First-principles data

compound, symmetry, method, result
tetragonal Al1 Cu1 Ni6, "P4/mmm, tetragonal", r2SCAN meta-GGA, "resistivity × MFP, worst axis 9.35 ×10⁻¹⁶ Ω m²; current spin polarization 31 %"
Mg2CrGa3, Cmcm, r2SCAN meta-GGA, "resistivity × MFP, worst axis 96.6 ×10⁻¹⁶ Ω m²"
orthorhombic Pd5 Pt1 Y6, "Cmmm, orthorhombic", r2SCAN meta-GGA, "resistivity × MFP, worst axis 11.4 ×10⁻¹⁶ Ω m²"
monoclinic Al4 Cu2 Sc3, "C2/m, monoclinic", r2SCAN meta-GGA, "resistivity × MFP, worst axis 18.3 ×10⁻¹⁶ Ω m²"
YAlC, Cmcm, r²SCAN+rVV10, "resistivity × MFP, worst axis 54.8 ×10⁻¹⁶ Ω m²"
CoInGa2, Cmcm, r2SCAN meta-GGA, "resistivity × MFP, worst axis 28.3 ×10⁻¹⁶ Ω m²"
hexagonal In2 Ir1 Mg4 Rh1, "P-6m2, hexagonal", r2SCAN meta-GGA, "resistivity × MFP, worst axis 14.1 ×10⁻¹⁶ Ω m²"
hexagonal Au2 Ga1 Y1, "P6₃/mmc, hexagonal", r2SCAN meta-GGA, "resistivity × MFP, worst axis 17.6 ×10⁻¹⁶ Ω m²"
monoclinic Ag1 Ca1 Sn2 Te4, "P2/m, monoclinic", r²SCAN+rVV10, "resistivity × MFP, worst axis 59.0 ×10⁻¹⁶ Ω m²"
tetragonal copper magnesium tin selenide, "P-42m, tetragonal", r2SCAN meta-GGA, "resistivity × MFP, worst axis 633 ×10⁻¹⁶ Ω m²"
orthorhombic K1 Te6 Zr2, "Amm2, orthorhombic", r²SCAN+rVV10, "resistivity × MFP, worst axis 934 ×10⁻¹⁶ Ω m²"
tetragonal Au2 Ca5 Ga1, "I4/mcm, tetragonal", r2SCAN meta-GGA, "resistivity × MFP, worst axis 31.6 ×10⁻¹⁶ Ω m²"
Mg5RhIn2, I4/mmm, r2SCAN meta-GGA, "resistivity × MFP, worst axis 12.7 ×10⁻¹⁶ Ω m²"
monoclinic Au1 Ga2 Zn5, "Cm, monoclinic", r2SCAN meta-GGA, "resistivity × MFP, worst axis 16.0 ×10⁻¹⁶ Ω m²"
tetragonal C1 Cu1 La1 Mn1, "P4/nmm, tetragonal", r2SCAN meta-GGA, "resistivity × MFP, worst axis 92.9 ×10⁻¹⁶ Ω m²"
Sc2Hf2N3, C2/m, r2SCAN meta-GGA, "resistivity × MFP, worst axis 32.0 ×10⁻¹⁶ Ω m²"
hexagonal Al1 Ni1 Zn2, "P6₃/mmc, hexagonal", r2SCAN meta-GGA, "resistivity × MFP, worst axis 14.3 ×10⁻¹⁶ Ω m²"
monoclinic Pt4 Ru1 W1, "C2/m, monoclinic", r2SCAN meta-GGA, "resistivity × MFP, worst axis 12.0 ×10⁻¹⁶ Ω m²; current spin polarization 5 %"
In2Sn5Bi2, C2/m, r²SCAN+rVV10, "resistivity × MFP, worst axis 17.7 ×10⁻¹⁶ Ω m²"
monoclinic Ag7 Au2 In2, "C2/m, monoclinic", r2SCAN meta-GGA, "resistivity × MFP, worst axis 13.3 ×10⁻¹⁶ Ω m²"
monoclinic Co1 Ir4 Rh3, "C2/m, monoclinic", r2SCAN meta-GGA, "resistivity × MFP, worst axis 8.83 ×10⁻¹⁶ Ω m²"
hexagonal Al2 Mn1 Nb6, "P-62m, hexagonal", r2SCAN meta-GGA, "resistivity × MFP, worst axis 32.4 ×10⁻¹⁶ Ω m²; current spin polarization 3 %"
Hf4RhIr3, I4/mmm, r2SCAN meta-GGA, "resistivity × MFP, worst axis 15.1 ×10⁻¹⁶ Ω m²"
trigonal Al6 Cu10 Zn1, "P-31m, trigonal", r2SCAN meta-GGA, "resistivity × MFP, worst axis 16.4 ×10⁻¹⁶ Ω m²"